DFT results

According to DFT-r2SCAN, Zr2CO (space group P63mc) has a magnetic moment per formula unit of 0.00 μB.

According to DFT-r2SCAN, Au₃Er (space group Pmmn) (remark: 4f moments left out) has a total spin moment of 0.00 μB per formula unit.

At the r2SCAN+rVV10 level, ScAlNb2Te6 (space group P1) (remark: the magnetic order is undecided) shows a total spin moment of 0.05 μB per formula unit.

According to DFT-r2SCAN, CaCu₂O₄ (space group I4₁/a) has a net moment per formula unit of 0.00 μB.

According to DFT-r2SCAN, Ga₇InMg₃Te₁₆Zn (space group P-4) has a total spin moment of 0.00 μB/formula unit.

According to r2SCAN+rVV10, Ce₂Na₃Te₆Th (space group C2/m) has a total magnetic moment of 2.70 μB per formula unit.

According to DFT-r2SCAN, KCuGaO3 (space group C2/c) has a total magnetic moment per formula unit of 0.00 μB.

According to r2SCAN+rVV10, CaO₆SrTi₂ (space group Ama2) has a net magnetic moment of 0.00 μB/formula unit.

According to DFT-r2SCAN, Ag₂HfMgO₄ (space group Pnnm) has a net magnetic moment of 0.00 μB per formula unit.

According to DFT-r2SCAN, MnFeAu4Ag12 (space group P-1) (remark: another spin order may be lower) has a net magnetic moment per formula unit of 7.73 μB.

At the DFT-r2SCAN level, Ce₂Si₇ (space group Cmmm) shows a net moment per formula unit of 0.00 μB.

According to DFT-r2SCAN, NaPr(CO3)2 (space group Pmc21) (remark: 4f moments left out) has a magnetic moment of 0.00 μB/formula unit.